crystal & space group & theory & result \\
\hline
monoclinic Ni$_2$ZrY & No. 11 & DFT (r2SCAN) & energy above the ground-state hull 7 meV per atom; atomization energy per atom 5.19 eV atom⁻¹; density of states at the Fermi energy 0.68 per eV per atom; band value of the electronic specific heat coefficient 6.40 mJ/(mol K²); mass density 6.78 g/cm3 \\
monoclinic Fe$_2$YLaGe$_4$ & No. 6 & DFT (r2SCAN) & energy above the ground-state hull 74 meV per atom; atomization energy per atom 4.62 eV atom⁻¹; density of states at the Fermi energy 0.39 per eV per atom; band value of the electronic specific heat coefficient 7.36 mJ/(mol K²); mass density 6.82 g/cm3 \\
monoclinic RhCa$_6$Sr & No. 15 & DFT (r2SCAN) & energy above the ground-state hull 14 meV per atom; atomization energy per atom 2.62 eV atom⁻¹; density of states at the Fermi energy 0.69 per eV per atom; band value of the electronic specific heat coefficient 12.96 mJ/(mol K²); mass density 2.22 g/cm3 \\
orthorhombic NiNb$_2$S$_4$ & No. 58 & DFT (r2SCAN) & energy above the ground-state hull 0.0 meV per atom; atomization energy per atom 5.33 eV atom⁻¹; density of states at the Fermi energy 0.03 per eV per atom; band value of the electronic specific heat coefficient 0.56 mJ/(mol K²); mass density 5.32 g/cm3 \\
hexagonal Bi$_2$VHf$_6$ & No. 189 & DFT (r2SCAN) & energy above the ground-state hull 55 meV per atom; atomization energy per atom 5.42 eV atom⁻¹; density of states at the Fermi energy 0.51 per eV per atom; band value of the electronic specific heat coefficient 10.89 mJ/(mol K²); mass density 12.88 g/cm3; formation enthalpy with spin-orbit coupling -0.136 eV atom⁻¹ \\
cubic Zn$_2$Y & No. 227 & DFT (r2SCAN) & energy above the ground-state hull 72 meV per atom; atomization energy per atom 2.74 eV atom⁻¹; density of states at the Fermi energy 0.52 per eV per atom; band value of the electronic specific heat coefficient 3.66 mJ/(mol K²); mass density 6.47 g/cm3 \\
tetragonal Mn$_2$LaSi$_2$B & No. 123 & DFT (r2SCAN) & energy above the ground-state hull 111 meV per atom; atomization energy per atom 4.81 eV atom⁻¹; density of states at the Fermi energy 0.30 per eV per atom; band value of the electronic specific heat coefficient 4.20 mJ/(mol K²); mass density 5.57 g/cm3 \\
rhombohedral Y$_8$SiSe$_3$S$_3$ & No. 166 & DFT (r2SCAN) & energy above the ground-state hull 14 meV per atom; atomization energy per atom 5.48 eV atom⁻¹; density of states at the Fermi energy 0.38 per eV per atom; band value of the electronic specific heat coefficient 13.3 mJ/(mol K²); mass density 4.93 g/cm3 \\
tetragonal SnAuNb$_2$ & No. 139 & DFT (r2SCAN) & energy above the ground-state hull 0.0 meV per atom; atomization energy per atom 5.10 eV atom⁻¹; density of states at the Fermi energy 0.30 per eV per atom; band value of the electronic specific heat coefficient 2.88 mJ/(mol K²); mass density 11.4 g/cm3; formation enthalpy with spin-orbit coupling -0.230 eV atom⁻¹ \\
U$_4$RhGa$_{12}$ & Im-3m & DFT (r2SCAN) & energy above the ground-state hull 0.0 meV per atom; atomization energy per atom 4.11 eV atom⁻¹; density of states at the Fermi energy 0.28 per eV per atom; band value of the electronic specific heat coefficient 11.2 mJ/(mol K²); mass density 9.90 g/cm3; formation enthalpy with spin-orbit coupling -0.493 eV atom⁻¹ \\
orthorhombic Ir$_5$RhTi$_2$ & No. 55 & DFT (r2SCAN) & energy above the ground-state hull 0.0 meV per atom; atomization energy per atom 7.07 eV atom⁻¹; density of states at the Fermi energy 0.72 per eV per atom; band value of the electronic specific heat coefficient 13.52 mJ/(mol K²); mass density 16.92 g/cm3; formation enthalpy with spin-orbit coupling -0.764 eV atom⁻¹ \\
In11Te16 & P-4m2 & r²SCAN+rVV10 & energy above the ground-state hull 62 meV per atom; atomization energy per atom 2.92 eV atom⁻¹; density of states at the Fermi energy 0.16 per eV per atom; band value of the electronic specific heat coefficient 10.0 mJ/(mol K²); mass density 6.05 g/cm3; formation enthalpy with spin-orbit coupling -0.358 eV atom⁻¹ \\